formula & symmetry & functional & remark & result \\
\hline
C$_{14}$H$_{14}$FeO$_7$ & #4 & r2SCAN+rVV10 & - & unit cell volume (72 atoms) 689.8 Å³ \\
Sr$_2$MnO$_3$I & #129 & r2SCAN+rVV10 & - & cell volume V 253.7 Å³; number of formula units Z 2 \\
ScBN$_2$ & #160 & PBEsol & - & cell volume V (hexagonal axes) 117.2 Å³; number of formula units Z 3; volume per atom 9.767 Å³ \\
TiMo$_2$B$_2$ & #127 & r2SCAN & - & unit cell volume 112.4 Å³; number of formula units Z 2 \\
Nb$_6$RuIr$_5$ & #12 & r2SCAN & - & cell volume (24 atoms) 380.2 Å³; volume per atom 15.84 Å³ \\
body-centered cubic Pd & - & BEEF-vdW & - & unit cell volume 31.77 Å³; number of atoms in the cell 2 \\
HgGeBi2 & I-42d & PBEsol & - & unit cell volume (16 atoms) 551.0 Å³ \\
Cs3Na2YF9 & P-3m1 & r2SCAN & - & cell volume V 275.4 Å³; number of formula units Z 1; volume per atom 18.36 Å³ \\
rock-salt NaCl & - & r2SCAN & doubtful: the differences between the cells may be largely numerical noise or rounding & cell volume V (Z = 4) 177.1 Å³ \\
BaCaCu & #194 & r2SCAN & - & cell volume 455.3 Å³; number of formula units Z 4 \\
wurtzite BeO & P63mc & PBE & - & cell volume 28.20 Å³; number of formula units Z 2 \\
PbIn$_2$Br$_8$ & #15 & r2SCAN+rVV10 & - & unit cell volume (Z = 4) 1510 Å³ \\